compound  symmetry  case  theory  result
RbAg2VS4  Ama2  gap: HSE06, wavelength: 589, thickness: 500  r2SCAN+rVV10  calculated Kane energy parameter of the lowest vertical band-to-band transition 0.01 eV
Sn3SeS2  P2_1/c  gap: HSE06, wavelength: 1550, thickness: 500  DFT (r2SCAN)  calculated Kane energy parameter of the lowest vertical band-to-band transition 0.12 eV
CsZnAs  C2/m  -  r2SCAN+rVV10  calculated Kane energy parameter of the lowest vertical band-to-band transition 0.00 eV
GeICl  P2_1/m  gap: HSE06, wavelength: 589, thickness: 500  DFT (r2SCAN)  calculated Kane energy parameter of the lowest vertical band-to-band transition 1.95 eV
LiAg3O2  Ibam  -  DFT (r2SCAN)  calculated Kane energy parameter of the lowest vertical band-to-band transition 0.00 eV
In2Sn17  P1  -  r2SCAN+rVV10  calculated Kane energy parameter of the lowest vertical band-to-band transition 1.24 eV
MgIn2SnP4  Pmn2_1  -  r2SCAN+rVV10  calculated Kane energy parameter of the lowest vertical band-to-band transition 3.63 eV; calculated blueshift of the optical absorption onset from the electronic band gap 0.11 eV
Sn4O(PO4)2  I-4  -  DFT (r2SCAN)  calculated Kane energy parameter of the lowest vertical band-to-band transition 1.92 eV
TiGeO3  R-3  -  DFT (r2SCAN)  calculated Kane energy parameter of the lowest vertical band-to-band transition 0.68 eV
α-ZrNCl  Pmmn  -  r2SCAN+D4  calculated Kane energy parameter of the lowest vertical band-to-band transition 1.80 eV; calculated blueshift of the optical absorption onset from the electronic band gap 0.00 eV
Ba3SiO3  I-42m  gap: HSE06, wavelength: 808, thickness: 500  DFT (r2SCAN)  calculated Kane energy parameter of the lowest vertical band-to-band transition 0.85 eV
TlLuF6  P-6  gap: HSE06, wavelength: 589, thickness: 500  r2SCAN+rVV10  calculated Kane energy parameter of the lowest vertical band-to-band transition 0.07 eV
Cs2BiH  Pnma  -  DFT (r2SCAN)  calculated Kane energy parameter of the lowest vertical band-to-band transition 0.00 eV; calculated blueshift of the optical absorption onset from the electronic band gap 0.21 eV